rigid-ion Morse (force field) run on NiMg3O4 (space group Pm-3m, cubic), -3% strain applied along the [110] axis finished: max. Γ phonon freq. (computed cell) = 719.9 cm⁻¹, strain-induced change in total energy = 7.490 meV/atom, longitudinal stress in uniaxial tension (+) or compression (−) = -8.633 GPa
GGA-PBEsol run on SnNa2Cl5F (space group Cm, monoclinic) finished: max. Γ phonon freq. (computed cell) = 435.3 cm⁻¹
LDA+U run on Ti2HfBa3O9 (space group P-3m1, trigonal) finished: max. Γ phonon freq. (computed cell) = 800.9 cm⁻¹
PET-OMat-S (machine-learned potential) run on NbRbF3 (space group Pm-3m, cubic), at the lattice parameters of RbVF3 finished: max. Γ phonon freq. (computed cell) = 622.5 cm⁻¹
DFT-LDA run on Hg3CdTeSe3 (space group Cm, monoclinic) finished: max. Γ phonon freq. (computed cell) = 190.9 cm⁻¹, CdHg3Se4–CdHg3Te4 mixing energy (I-42m endmembers as reference) = 6.006 meV/atom
r²SCAN run on In2YCsI6 (space group R3, rhombohedral) finished: max. Γ phonon freq. (computed cell) = 150.9 cm⁻¹
HSE run on ordered CdS0.2Se0.8 (space group I-4, tetragonal) finished: max. Γ phonon freq. (computed cell) = 260.6 cm⁻¹
GGA-PBEsol run on LiAg2AsTe2Se2 (space group C2, monoclinic) finished: max. Γ phonon freq. (computed cell) = 416.5 cm⁻¹, Ag2LiAsSe4–Ag2LiAsTe4 mixing energy (I-4 endmembers as reference) = 6.207 meV/atom
PBEsol+D3 run on HgCu2SiSe2S2 (space group Fmm2, orthorhombic) finished: max. Γ phonon freq. (computed cell) = 483.2 cm⁻¹, Cu2HgSiS4–Cu2HgSiSe4 mixing energy (I-42m endmembers as reference) = 5.165 meV/atom
HSEsol run on IrFeRbAs2 (space group I-4m2, tetragonal) (remark: doubtful: it relaxed to a cell whose proportions differ from the given one's by over 8%) finished: max. Γ phonon freq. (computed cell) = 293.3 cm⁻¹, largest atomic spin magnetic moment = 2.971 μ_B
SevenNet-0 (machine-learned potential) run on VPd2Cd (space group Cmmm) finished: max. Γ phonon freq. (computed cell) = 244.5 cm⁻¹
r²SCAN run on GaNiNb (space group F-43m, cubic) finished: max. Γ phonon freq. (computed cell) = 272.5 cm⁻¹
PET-OMat-S (machine-learned potential) run on L12 CrPd3 (space group Pm-3m), -1% uniaxial strain along [001] finished: max. Γ phonon freq. (computed cell) = 246.7 cm⁻¹, strain-induced change in total energy = 0.568 meV/atom, longitudinal stress in uniaxial tension (+) or compression (−) = -1.190 GPa
r²SCAN+D3(BJ)-ATM run on PtNaPO4 (space group I4/mcm, tetragonal) finished: max. Γ phonon freq. (computed cell) = 1076 cm⁻¹
HSE06+D3 run on Y2Cl2IBr3 (space group P1, triclinic) finished: max. Γ phonon freq. (computed cell) = 259.2 cm⁻¹, YClBr2–YClI2 mixing energy (C2/m endmembers as reference) = 2.347 meV/atom
MACE-MPA-0+D3(BJ) (machine-learned potential) run on MoKCs2Br3Cl3 (space group Fmm2, orthorhombic) finished: max. Γ phonon freq. (computed cell) = 315.7 cm⁻¹
EAM (force field) run on PtNi5 (space group P2/m) finished: max. Γ phonon freq. (computed cell) = 306.1 cm⁻¹